## Cs2PbZr3O8 (R3m)
r²SCAN+SOC results
VB spin splitting: 0.00 meV
conduction-band spin splitting Δc: 0.00 meV
linear spin-splitting coefficient of the conduction band: 0.06 eV Å

## Hf3Zr2Si4 (P21/c)
r2SCAN results
Hf-5d N(EF) per eV per Hf atom: 0.70
Zr-4d N(EF) per eV per Zr atom: 0.76
Si-3p N(EF) per eV per Si atom: 0.10

## damiaoite (PtIn2), uniaxial ε_[110] = +2.25%, ε⊥ = 0
r2SCAN results
lowest optical-branch frequency at the BZ center (negative for an imaginary mode): 124.9 cm^-1

## Ni2In on β-Ga2O3(001)
r²SCAN with HSE06 band edges results
remark: this method failed its lab check
electron barrier height: 1.24 eV
hole barrier height: 2.94 eV

## Fe5Si3 (P63/mcm), substitutional vanadium impurity at the Fe site (8-fold site), 1-in-20 replacement
r²SCAN+rVV10 results
remark: doubtful: it includes the strain energy of another functional's geometry
substitution energy: 0.15 eV

## gray As (R-3m), +1% uniaxial strain along [1-100]
vdW-DF3-opt2 results
energy difference ΔE with respect to the unstrained lattice: 0.562 meV per atom
applied uniaxial stress (σ > 0 for tension): 0.816 GPa

## MgHfYAg (P4mm)
PBEsol results
formation energy from the elements: -0.06 eV atom⁻¹

## ZrZnAl (Imma)
r2SCAN results
net spin moment: 0.00 μ_B/atom

## CsPt2B2 (C2/m)
r2SCAN results
mean Cs Bader volume: 40.2 Å³
mean Pt Bader volume: 25.2 Å³
mean B Bader volume: 10.2 Å³

## BeTe (F-43m), inner-shell 1s electrons of Be atoms
HSE06 results
VBM-referenced binding energy (BE): 112.16 eV

## MgCd3O4 (P-43m), electrons
r²SCAN+SOC results
remark: The undoped crystal's own electrons and holes change the coefficient by 10 μV/K or more up to 10¹⁸ per cm³ at 900 K, and the second set's often at heavier doping and lower temperature too. Those values hang on the gap, and on giving electrons and holes the same relaxation time. r2SCAN usually makes a gap too narrow. HSE06 gives these bands a gap of 1.83 eV
maximum power factor divided by relaxation time at 300 K: 1.7 ×10¹⁰ W/(m K² s)
maximum power factor divided by relaxation time at 600 K: 4.6 ×10¹⁰ W/(m K² s)
maximum power factor divided by relaxation time at 900 K: 8.5 ×10¹⁰ W/(m K² s)

## VRuAs (F-43m), (110) surface, ending in VRuAs over VRuAs
r2SCAN results
surface energy: 2.07 J/m^2

## CoIn5 (I4/mcm)
r2SCAN results
electric field gradient Vzz at Co: -1.46 ×10²¹ V/m²
(Vxx − Vyy)/Vzz at the Co site: 0.00
absolute value of the nuclear quadrupole coupling constant of cobalt: 14.8 MHz
highest-frequency Co NQR line: 3.17 MHz

## Zn5Se4S (R3m)
r2SCAN results
mean linear CTE at 300 K: 7.8 ppm/K
average linear CTE (300–1000 K): 8.3 ppm/K
mean linear CTE at 300 K (full QHA): 8.0 ppm/K
mean Gruneisen coefficient γ(300 K): 0.88
(∂P/∂T)_V at 300 K: 1.5 MPa/K
zero-point volume expansion: 0.43 % of volume

## Ca2N (Fd-3m)
r2SCAN results
CIELAB lightness L*: 53
a* coordinate in CIELAB color space: -14
CIE b*: 1
CIELAB chroma C*: 14

## ZrMn4Si2 (P42/mnm)
r2SCAN results
Mn–Si nearest-neighbor distance: 2.40 angstrom
Zr–Si nearest-neighbor distance: 2.87 angstrom

## Sr(OH)I (Pnma)
r2SCAN results
average vibrational frequency of the strontium atoms: 113 cm^-1
average vibrational frequency of the oxygen atoms: 355 cm^-1
average vibrational frequency of the hydrogen atoms: 1554 cm^-1
average vibrational frequency of the iodine atoms: 63 cm^-1

## LiCoPO4 (C2/c)
r²SCAN+U results
mass density: 3.89 g cm⁻³

## CrTeSe (P3m1)
r²SCAN+rVV10 results
volume scaling exponent of the magnetic moment: 0.35
bulk modulus B: 34.8 GPa

## Tl12PoS5 (C2/m)
r²SCAN+rVV10 results
number of electrons in occupied 6s states per Tl atom: 1.7
occupied Tl 6s band center relative to the Fermi level: -5.59 eV
number of electrons in occupied 6p states per Tl atom: 1.1
number of electrons in occupied 6p states per Po atom: 4.2
occupied Po 6p band center relative to the Fermi level: -2.41 eV
number of electrons in occupied 3p states per S atom: 4.6

## AgAl6 (P-1)
r2SCAN results
Ag-4d N(EF) per eV per Ag atom: 0.092
Al-3p N(EF) per eV per Al atom: 0.25

## orthorhombic YSi(111)/antifluorite Ir2P(110)
r²SCAN+rVV10 results
ideal work of separation (W_sep): 3.52 J/m^2
shortest film–substrate distance: 2.37 angstrom
contact potential difference: -1.45 eV

## LaGa2/β-Ga2O3(100)
r2SCAN results
interface energy per unit area: -0.49 J/m^2

## amorphous HfO (atomic ratio Hf:O = 33.3:66.7), substitutional Si impurity at the O site, site average
HSE06 results
remark: this method failed its lab check; a learned potential made the glass
(−/2−) defect level above the top of the valence band: 4.34 eV
(−/2−) defect level below the bottom of the conduction band: 1.31 eV
(2+/0) defect level above the top of the valence band: 3.81 eV
(2+/0) defect level below the bottom of the conduction band: 1.84 eV
(0/2−) defect level above the top of the valence band: 4.44 eV
(0/2−) defect level below the bottom of the conduction band: 1.21 eV